{"formula": "Ca2Sc4Bi3O2 (calcium scandium bismuth oxide)", "sg": "I4/mmm", "xc": "DFT (r2SCAN)", "bare intraband plasma frequency ħω_p [eV]": 1.94, "minimum unscreened plasma energy over polarizations [eV]": 0.56, "lowest-energy plasmon [eV]": 14.27, "fraction of incident sunlight absorbed by an opaque specimen [%]": 65, "VLT (10 nm film) [%]": 53, "width of the hyperbolic region [eV]": 0.00}
{"formula": "CaNpTcO6 (calcium neptunium technetium oxide)", "sg": "P-31c", "xc": "DFT (r2SCAN)", "modulus of the Np atomic spin moment with SO coupling [μ_B]": 1.18, "modulus of the Tc atomic spin moment with SO coupling [μ_B]": 1.56, "total spin magnetization with SOC [μB per formula unit]": 3.92}
{"formula": "Al5C3N", "sg": "P63mc", "case": "electrons", "xc": "HSE06 + spin-orbit coupling", "300 K Seebeck coefficient when doped to 1e+18 carriers per cubic centimeter [uV/K]": -478, "300 K Seebeck coefficient when doped to 1e+19 carriers per cubic centimeter [uV/K]": -283, "300 K Seebeck coefficient when doped to 1e+20 carriers per cubic centimeter [uV/K]": -116, "300 K Seebeck coefficient when doped to 1e+21 carriers per cubic centimeter [uV/K]": -26}
{"formula": "AuP (gold phosphide)", "sg": "Imma", "xc": "DFT (r2SCAN)", "n-type DOS effective mass [m_e]": 0.38, "NC (300 K) [cm^-3]": 6e+18, "spacing of the two lowest CBs [eV]": 1.94, "hole effective mass mp* [m_e]": 0.36, "hole density-of-states effective mass [m_e]": 1.0, "hole effective density of states (Nv) at 300 K [cm^-3]": 2.5e+19}
{"formula": "Ag4SeF2", "sg": "I4/mmm", "xc": "DFT (r2SCAN)", "V/N [Å³/atom]": 20.7}
{"formula": "film of SiO2(001) (I-42d) on rhombohedral InSe(0001)", "xc": "r2SCAN+rVV10", "shortest interfacial contact distance [Å]": 2.10}
{"formula": "B2F3I3", "sg": "P-6", "case": "P = 1 GPa", "xc": "evGW0@PBEsol", "computed minimum direct band gap [eV]": 4.910}
{"formula": "HfH2Te", "sg": "R3m", "xc": "r2SCAN+rVV10", "formation energy from the elements [eV/atom]": -0.62}
{"formula": "Pd8Au2Al", "sg": "C2/m", "xc": "a learned potential, harmonic, on a structure that the potential relaxed and DFT didn't", "MLIP-predicted lowest ω_opt(Γ) (< 0 if imaginary) [1/cm]": 79, "highest Γ-point phonon frequency without LO-TO splitting (machine-learning potential) [1/cm]": 233, "lowest vibrational wavenumber among modes that double the unit cell (machine-learned force field, negative when imaginary) [1/cm]": 27, "MLIP minimum phonon frequency ω_min (negative if imaginary, otherwise 0) [1/cm]": 0, "highest phonon wavenumber calculated with a machine-learning force field [1/cm]": 240, "mean phonon frequency ⟨ω⟩ (MLIP) [1/cm]": 147}
{"formula": "AlSb", "sg": "F-43m", "case": "(110) surface", "xc": "r2SCAN+rVV10", "VBM depth below vacuum [eV]": 5.10, "measured": "surface ionisation energy = 5.22 eV (single crystal, (110) face, 2e+17 carriers per cm³, 300 K, p-type, photoemission threshold)"}
{"formula": "Hg8P2Se7", "sg": "P2221", "xc": "DFT (r2SCAN)", "computed Eg^dir [eV]": 0.11}
{"formula": "SnP2H8Br6", "sg": "Fm-3m", "xc": "r2SCAN+rVV10", "computed Eg^dir [eV]": 1.67, "computed SOC-corrected band gap [eV]": 1.58}
{"formula": "Pb3ZrTi2O9", "sg": "Cm", "xc": "DFT (r2SCAN)", "remark": "signs depend on the cell's orientation", "EO coefficient r23 [pm/V]": 9.20, "EO coefficient r51 [pm/V]": -8.24, "EO coefficient r21 [pm/V]": 5.11, "EO coefficient r31 [pm/V]": -1.63}
{"formula": "Tl2MnGeSe4", "sg": "I-42m", "xc": "r2SCAN+rVV10", "computed bandgap [eV]": 0.78}
{"formula": "GdGa3 intermetallic", "sg": "P63/mmc", "xc": "DFT (r2SCAN)", "mean formation energy of a set of vacancies [eV]": 1.24}
{"formula": "C8H4ClN2OTl", "sg": "P21/c", "xc": "r2SCAN+rVV10", "principal component of the electric field gradient at the thallium site [×10²¹ V/m²]": -13.8, "asymmetry parameter of the electric field gradient at Tl": 0.81, "principal component of the electric field gradient at the oxygen site [×10²¹ V/m²]": 19.9, "asymmetry parameter of the electric field gradient at O": 0.59, "absolute value of eQV_zz/h at the oxygen nucleus [MHz]": 12.3, "max. NQR freq. (O) [MHz]": 3.48}
{"formula": "AgHg2InSe4 (silver mercury indium selenide)", "sg": "Cm", "xc": "r2SCAN+rVV10", "incompressibility [GPa]": 45}
{"formula": "Au14InSn intermetallic", "sg": "P4/mmm", "xc": "DFT (r2SCAN)", "shortest Au–Au bond length [Å]": 2.90, "shortest Au–In bond length [Å]": 2.94, "shortest Au–Sn bond length [Å]": 2.96}
{"formula": "CrPd2Au6 intermetallic", "sg": "C2/m", "case": "(001) face, 12.1 Å thick", "xc": "DFT (r2SCAN)", "remark": "not the ground state", "workfunction [eV]": 5.10}
{"formula": "CuAg4Ga2 intermetallic", "sg": "Cmmm", "xc": "DFT (r2SCAN)", "V/N [Å³/atom]": 16.9}
{"formula": "AgP2O6", "sg": "Cmcm", "xc": "DFT (r2SCAN)", "shortest P–O bond length [Å]": 1.49, "shortest Ag–O bond length [Å]": 2.12}
{"formula": "film of AlGa3N4(010) [wurtzite (11-20)] on rhombohedral BaTiO3(11-20)", "xc": "r2SCAN+rVV10", "interface separation energy [J/m2]": 1.45, "shortest interfacial contact distance [Å]": 1.78, "interfacial dipole shift [eV]": 1.08}
{"formula": "MgCd2Se2Te", "sg": "Cm", "xc": "PET-OMAD-S (machine-learned potential)", "frequency of the highest optical mode at Γ in the computed cell [1/cm]": 295.6}
{"formula": "Ti3NbPd12 intermetallic", "sg": "P4/mmm", "xc": "DFT (r2SCAN)", "electronic density of states at the Fermi level N(EF) [per eV per atom]": 0.59}